{"formula": "tetragonal Hf2IrSi2", "sg": "P4/mbm", "xc": "r2SCAN", "density of states at the Fermi energy including spin-orbit interaction [per eV per atom]": 0.43, "atomization energy per atom with SOC [eV per atom]": 6.58}
{"formula": "amorphous hafnium aluminum zirconium oxynitride (Hf0.7Al0.22Zr0.08O1.15N0.493)", "xc": "r2SCAN+rVV10", "remark": "a learned potential made the glass; this method failed its lab check; its conductivities tend to be low", "κAF at 100 K [W/m·K]": 0.379, "κAF at 150 K [W/m·K]": 0.529, "κAF at 200 K [W/m·K]": 0.650, "κAF at 250 K [W/m·K]": 0.741, "κAF at 400 K [W/m·K]": 0.896, "κAF at 500 K [W/m·K]": 0.945}
{"formula": "wurtzite MgTe", "sg": "P63mc", "case": "Sb_Te defect", "xc": "r2SCAN+rVV10 with HSE06 band edges", "transition level ε(3+/2+) measured from the VBM [eV]": 0.19, "transition level ε(3+/2+) measured down from the CBM [eV]": 3.18, "transition level ε(2+/+) measured from the VBM [eV]": 0.25, "transition level ε(2+/+) measured down from the CBM [eV]": 3.13, "transition level ε(+/0) measured from the VBM [eV]": 0.57, "donor ionization energy (+/0) [eV]": 2.80}
{"formula": "BaMg4Ge2Si", "sg": "P4/mmm", "xc": "r2SCAN", "electron occupation of the 5p subshell per barium atom": 6.0, "centre of gravity of the occupied Ba 5p states with respect to the Fermi energy [eV]": -13.73, "electron occupation of the 4s subshell per germanium atom": 1.6, "centre of gravity of the occupied Ge 4s states with respect to the Fermi energy [eV]": -8.44, "electron occupation of the 4p subshell per germanium atom": 4.1, "centre of gravity of the occupied Ge 4p states with respect to the Fermi energy [eV]": -2.18}